Simulation summary

compound & symmetry & functional & remark & electron effective mass m* [m₀] \\
\hline
Ruddlesden–Popper Ba$_{3}$Zr$_{2}$O$_{7}$ & - & r2SCAN & - & 0.55 \\
monoclinic K$_{2}$Zn$_{2}$MnS$_{4}$ & C2/m & r2SCAN & - & 2.20 \\
tetragonal Sr$_{2}$TaVO$_{6}$ & I4/m & r²SCAN+U & - & 0.73 \\
monoclinic BaSr$_{3}$Ge$_{2}$Se$_{8}$ & Pm & r2SCAN & doubtful & 0.39 \\
monoclinic Be$_{2}$SnGeP$_{2}$As$_{2}$ & C2 & optPBE-vdW & doubtful & 0.32 \\
orthorhombic RbP$_{7}$ & Pbcm & r²SCAN+rVV10 & - & 1.80 \\
tetragonal DyBi$_{2}$O$_{4}$Cl & P4/mmm & r2SCAN & - & 0.29 \\
monoclinic Rb$_{2}$KTl$_{3}$Br$_{6}$ & C2/m & r²SCAN+rVV10 & - & 0.45 \\